{"compound": "GeO3Sr", "space_group": "P-1", "method": "r²SCAN, of the electrons alone, at long wavelengths", "birefringence": 0.034, "refractive index": 1.733}
{"compound": "O6Sn3W", "space_group": "R3", "method": "r²SCAN, of the electrons alone, at long wavelengths", "birefringence": 0.028, "refractive index": 2.497}
{"compound": "rhombohedral perovskite GaLaO3", "method": "r²SCANh, of the electrons alone, at long wavelengths", "birefringence": 0.049, "refractive index": 2.093}
{"compound": "AlLaN2", "space_group": "C2/c", "method": "HSE06, of the electrons alone, at long wavelengths", "birefringence": 0.030, "refractive index": 2.434}
{"compound": "CLi2Lu2O2", "space_group": "R-3m", "method": "r²SCAN, of the electrons alone, at long wavelengths", "birefringence": 1.081, "refractive index": 2.912}
{"compound": "BeCu2SiTe4", "space_group": "I-4", "method": "r²SCANh, of the electrons alone, at long wavelengths", "birefringence": 0.009, "refractive index": 3.035}
{"compound": "alpha-Gd2Mo3O12", "method": "HSE06, on the structure from r²SCAN+U, of the electrons alone, at long wavelengths", "birefringence": 0.053, "refractive index": 1.972, "lab value": "Gd2Mo3O12 (phase not stated): refractive index 1.8758 (at 457.9 nm, least principal value)"}
{"compound": "AsIn3MgSe4", "space_group": "R3m", "method": "r²SCAN, of the electrons alone, at long wavelengths", "birefringence": 0.034, "refractive index": 2.482}
{"compound": "ilmenite CdO3Ti", "method": "r²SCANh, of the electrons alone, at long wavelengths", "birefringence": 0.153, "refractive index": 2.204}